Calculated properties

| compound | space group | case | functional | remark | result |
|---|---|---|---|---|---|
| TiNbSbO6 | P-1 | (001) surface, ending in half a plane of Sb over 2 O | r2SCAN | - | calculated forbidden gap width at the crystal surface 2.59 eV |
| cristobalite-like GeSe2 | I-42d | V_{Se} center | DD-RSH-CAM | - | emission bandwidth at 300 K for hole capture by a center of charge -1 0.40 eV |
| SrLuCuS3 | Cmcm | Sm on Lu's site, in the growth that favours it most | r²SCAN with HSE06 band edges | - | formation energy for E_F in the middle of the band gap 0.13 eV |
| Ga27As26N | P1 | Pm_{Ga} center, under growth conditions most conducive to the defect, on the 1a site at (0.7, 0.38, 0.38) | r²SCAN with HSE06 band edges | - | formation energy in the 0 charge state with the Fermi level at the valence band maximum 1.31 eV |
| Hf2Ti3Ge4 | P21/c | - | r2SCAN | - | Hf 5d electron count per atom (filled states) 3.2; DOS-weighted average of E − E_F over occupied Hf 5d states -2.36 eV; Ti 3d electron count per atom (filled states) 3.0; DOS-weighted average of E − E_F over occupied Ti 3d states -1.62 eV; Ge 4s electron count per atom (filled states) 1.3; DOS-weighted average of E − E_F over occupied Ge 4s states -9.24 eV |
| GaPSe3S | P1 | - | r2SCAN | signs depend on the cell's orientation | nonlinear optical coefficient d14 38.1 pm/V; nonlinear optical coefficient d31 -21.3 pm/V; nonlinear optical coefficient d32 18.2 pm/V; nonlinear optical coefficient d22 11.0 pm/V; nonlinear optical coefficient d13 10.5 pm/V; nonlinear optical coefficient d11 9.54 pm/V |
| Ba3SrHf2Re2O12 | Pn-3m | - | r2SCAN | - | elastic shear modulus 104 GPa; Young modulus 262 GPa |
| SrAg2GeSe4 | I222 | - | r²SCAN+rVV10 | - | elastic shear modulus 16.1 GPa; Young modulus 43.2 GPa; Poisson coefficient 0.34; D_calc 5.72 g/cc; bulk modulus (K) 41.5 GPa; Ranganathan–Ostoja-Starzewski anisotropy index 0.58 |